Calculated properties

compound & symmetry & case & method & remark & result \\
\hline
Ba2Lu2Ag2SeS5 & Cm & - & MACE-MPA-0 (machine-learned potential) & - & lowest zone-centre optic mode frequency (negative when imaginary) 11.04 cm⁻¹ \\
LaMg$_{3}$Ru & P2$_{1}$/m, No. 11 & - & DFT-r2SCAN & - & bare conduction-electron plasma energy E$_{p}$ 2.76 eV; smallest eigenvalue of the unscreened plasma frequency tensor 2.29 eV; first (lowest) plasmon energy 10.96 eV; −Re(ε)/Im(ε) at a wavelength of 633 nm 0.31; solar absorptance at zero transmittance 38 %; visible light transmittance of a 10 nm film 26 % \\
V4InSnC2 & P-6m2 & - & DFT-r2SCAN & - & normalized volume derivative of the magnetic moment, (V/M)(dM/dV) 16.7; bulk modulus 142 GPa \\
MgWO$_{4}$ (magnesium tungstate) & C2/c, No. 15 & at T = 600 K & r2SCAN+rVV10 & - & LTC along the c-axis 3.9 W/(m·K) \\
Ca$_{3}$SrTe$_{4}$ & Cmmm, No. 65 & interstitial H atom & DD-RSH-CAM & - & transition level (+/−) above E$_{v}$ 1.30 eV; transition level (+/−) below E$_{c}$ 1.45 eV \\
C$_{4}$H$_{10}$Cl$_{2}$FeN$_{2}$ & C2/c, No. 15 & - & r2SCAN+rVV10 & - & ΔH$_{f}$ -0.34 eV atom⁻¹ \\
TiNiIn & P63/mmc & - & DFT-r2SCAN & - & elastic constant C$_{11}$ 225 GPa; elastic constant C$_{12}$ 123 GPa; elastic constant C$_{13}$ 82.9 GPa; elastic constant C$_{33}$ 216 GPa; elastic constant C$_{44}$ 63.3 GPa \\
Na$_{2}$Ni$_{2}$NpTe$_{4}$ & C2/m, No. 12 & - & r2SCAN+rVV10 & - & Ni 3d orbital occupancy per atom 8.8; occupied Ni 3d band center relative to the Fermi level -1.87 eV; Np 6d orbital occupancy per atom 2.4; Np 5f orbital occupancy per atom 4.2; occupied Np 5f band center relative to the Fermi level -0.84 eV; Te 5s orbital occupancy per atom 1.7 \\
MnMo$_{2}$TiV$_{4}$ & Pmmn, No. 59 & superlattice, 2/2 stacking & DFT-r2SCAN & - & ΔH$_{f}$ -0.02 eV atom⁻¹ \\
LaSe$_{4}$Tl$_{5}$ & C2/m, No. 12 & - & DFT-r2SCAN & - & r2SCAN band gap without spin-orbit coupling 0.70 eV \\
PrRhC2 & Amm2 & - & DFT-r2SCAN & - & reflection dip wavelength λ$_{dip}$ 400 nm; reflectance at the dip 35 % \\
Sc3Mo on amorphous Al2O3 & - & - & DFT-r2SCAN & a learned potential made the glass & vacuum work function of the separated metal slab 3.019 eV; unrelaxed W$_{sep}$ 4.180 J m-2 \\